* B2NaNbO6 (No. 4): r²SCAN electron self-trapping energy 0.87 eV, energy of the self-trapped electron level below the conduction band edge 1.89 eV, depth of the self-trapped electron level on Nb 1.89 eV
* CuAu-ordered GaP0.5As0.5 (No. 115), +0.75% biaxial strain in the (001) plane: PBEsol ε⊥ (normal to the (001) plane) -0.677 %
* AgAuH2S2 (No. 13): HSE06 theoretical energy band gap 3.2 eV
* zinc-blende CSi, -2.4% biaxial strain in the (001) plane: LDA energy relative to the unstrained structure 17.06 meV atom⁻¹, average in-plane stress (σxx + σyy)/2 (tensile > 0) -11.64 GPa
* antifluorite GeMg2 (No. 225): HSE06 electronic dielectric constant 13.54, lowest zone-centre optical mode frequency 217 1/cm, highest phonon frequency at Γ with the non-analytical term correction 269 1/cm; vs observed: electronic permittivity 13.9
* Rb3Ag3Sn14Sb6 (Pm-3), element: Rb: r2SCAN+rVV10 minimum phonon wavenumber over q = 0 optical modes and cell-doubling modes (r²SCAN with a dispersion correction) 22 1/cm
* FOTi (No. 31): r2SCAN+U spin polarisation of the current along its most favourable direction 0.0 %, maximum altermagnetic splitting ΔE_max 0.00 eV, avg. altermagnetic splitting ΔE_avg 0.000 eV, energy of the lowest non-altermagnetic order relative to the lowest altermagnetic order -16.5 meV per magnetic atom
* H2Na2O (No. 62): PBE density ρ 1.54 g/cc, energy relative to competing phases 20 meV atom⁻¹, atomisation energy per atom 2.81 eV atom⁻¹